{"compound": "HgCdO2", "space_group": "C2/m", "system": "O vacancy", "method": "r2SCAN with HSE06 band edges", "remark": "further charges may be stable; The perfect crystal gains by a distortion that a defect or a carrier set off in another calculation, so it is probably unstable at 0 K, and these numbers are for the undistorted form", "zero-phonon transition energy for electron capture by the q = +1 defect [eV]": 1.22, "E_rel (e⁻ capture at q = +1) [eV]": 0.29, "mean phonon energy ħω for electron capture at q = +1 [meV]": 32, "S (Huang–Rhys, lower bound) for e⁻ capture at q = +1": 9.0, "classical barrier for nonradiative electron capture in the +1 charge state [eV]": 0.76, "Eem (radiative e⁻ capture, initial charge +1) [eV]": 0.93}
{"compound": "MgCdTe2", "space_group": "Cm, #8", "system": "Vac_{Te} defect, 2a site at (0.31, 0, 0.44)", "method": "r2SCAN+rVV10 with HSE06 band edges", "E_ZPL (hole capture, initial charge +1) [eV]": 1.52, "Franck-Condon shift dFC for capture of a hole by a center of charge +1 [eV]": 1.22, "average vibrational quantum for hole capture by a center of charge +1 [meV]": 12, "lower-bound estimate of the Huang–Rhys parameter S for hole trapping in charge state +1": 105.3, "crossing-point barrier for nonradiative multiphonon hole capture by the center in charge state +1 [eV]": 0.02}
{"compound": "BaPtCl6", "space_group": "C2/c, #15", "system": "Vac_{Ba} defect", "method": "r2SCAN+rVV10 with HSE06 band edges", "zero-phonon transition energy for electron capture by the q = -1 defect [eV]": 1.39, "E_rel (e⁻ capture at q = -1) [eV]": 0.42, "mean phonon energy ħω for electron capture at q = -1 [meV]": 19, "S (Huang–Rhys, lower bound) for e⁻ capture at q = -1": 22.3, "classical barrier for nonradiative electron capture in the -1 charge state [eV]": 0.57, "Eem (radiative e⁻ capture, initial charge -1) [eV]": 0.97}
{"compound": "half-Heusler HfCoSb", "space_group": "F-43m", "system": "N on Sb's site", "method": "r2SCAN with HSE06 band edges", "remark": "further charges may be stable", "E_ZPL (hole capture, initial charge -2) [eV]": 0.85, "Franck-Condon shift dFC for capture of a hole by a center of charge -2 [eV]": 0.19, "average vibrational quantum for hole capture by a center of charge -2 [meV]": 24, "lower-bound estimate of the Huang–Rhys parameter S for hole trapping in charge state -2": 7.6, "crossing-point barrier for nonradiative multiphonon hole capture by the center in charge state -2 [eV]": 0.60, "Eem (radiative h⁺ capture, initial charge -2) [eV]": 0.66}